Compound, Symmetry, System, Method, Median mean free path of heat-carrying phonons [nm], Median group speed of heat-conducting phonon modes [km s⁻¹], Thermal-conductivity-weighted median phonon lifetime [ps]
NiGeTeO6, P-31c, at 300 K, r2SCAN+U, 59, 3.5, 15
K2Zn3O4, C2/c, temp. 300 K, r2SCAN, 14, 2.3, 6.1
Ba5Au2O8, I4/mmm, at 300 K, r2SCAN, 8.9, 2.0, 5.0
La3MnInS7, P63, at 600 K, r2SCAN, 20, 2.2, 7.0
Mg2SnO4 (magnesium orthostannate), Pbam, temp. 600 K, r2SCAN, 9.1, 4.0, 2.3
Au2SeS, Cm, at 300 K, r2SCAN+rVV10, 40, 1.5, 30
GaVO3, Cmcm, at 300 K, r2SCAN+U, 35, 4.0, 7.9
CaMg5As4, P-3m1, at 600 K, r2SCAN, 5.0, 2.8, 1.7
LiCa3OsO6, R-3c, at 300 K, r2SCAN, 20, 3.3, 5.6
La3PdO6, R-3, temp. 600 K, r2SCAN, 29, 2.7, 8.8
SrCaYRuO6, Pc, at 600 K, r2SCAN, 14, 3.5, 2.9
LiErP4O12, C2/c, at 300 K, r2SCAN, 23, 3.0, 7.1